First-principles data

1. tetragonal Mo4TcSiB2 in I4/mcm, No. 140: a learned potential, harmonic, on a structure that the potential relaxed and DFT didn't MLIP ratio of the top to the bottom of the first phonon gap (1 if gapless) 1.32, zero-point energy from a machine-learned potential 53.6 meV atom⁻¹, vibrational entropy at 298 K from a machine-learning potential 183.2 J/(mol K)
2. monoclinic CoWBO6 in C2, No. 5: PET-MAD, harmonic, on a structure that the potential relaxed and DFT didn't MLIP ratio of the top to the bottom of the first phonon gap (1 if gapless) 1.01, zero-point energy from a machine-learned potential 90.3 meV atom⁻¹, vibrational entropy at 298 K from a machine-learning potential 134.1 J/(mol K)
3. HT-TiPtGe, element: Pt: a learned potential, harmonic, on a structure that the potential relaxed and DFT didn't MLIP ratio of the top to the bottom of the first phonon gap (1 if gapless) 1.07, zero-point energy from a machine-learned potential 33.8 meV atom⁻¹, vibrational entropy at 298 K from a machine-learning potential 94.8 J/(mol K), Pt phonon band center (MLIP) 118 cm-1, one-dimensional root-mean-square displacement of platinum at 298 K (MLIP) 0.066 angstrom
4. orthorhombic FeNi2Au in Cmcm, No. 63: PET-OMat, harmonic, on a structure that the potential relaxed and DFT didn't MLIP ratio of the top to the bottom of the first phonon gap (1 if gapless) 1, zero-point energy from a machine-learned potential 31.9 meV atom⁻¹, vibrational entropy at 298 K from a machine-learning potential 134.4 J/(mol K)
5. orthorhombic W2Au3P5 in Pmn21, No. 31: PET-MAD, harmonic, on a structure that the potential relaxed and DFT didn't MLIP ratio of the top to the bottom of the first phonon gap (1 if gapless) 1.04, zero-point energy from a machine-learned potential 40.3 meV atom⁻¹, vibrational entropy at 298 K from a machine-learning potential 317 J/(mol K)
6. monoclinic YRhOsS5 in C2/m, No. 12: PET-MAD, harmonic, on a structure that the potential relaxed and DFT didn't MLIP ratio of the top to the bottom of the first phonon gap (1 if gapless) 1, zero-point energy from a machine-learned potential 44.3 meV atom⁻¹, vibrational entropy at 298 K from a machine-learning potential 204.8 J/(mol K)
7. orthorhombic SmCoSi2 in Cmcm, No. 63: a learned potential, harmonic, on a structure that the potential relaxed and DFT didn't MLIP ratio of the top to the bottom of the first phonon gap (1 if gapless) 1, zero-point energy from a machine-learned potential 40.6 meV atom⁻¹, vibrational entropy at 298 K from a machine-learning potential 113.6 J/(mol K)
8. tetragonal La2Pd2S5 in P42/m, No. 84: PET-MAD, harmonic, on a structure that the potential relaxed and DFT didn't MLIP ratio of the top to the bottom of the first phonon gap (1 if gapless) 1.04, zero-point energy from a machine-learned potential 35.4 meV atom⁻¹, vibrational entropy at 298 K from a machine-learning potential 288.0 J/(mol K)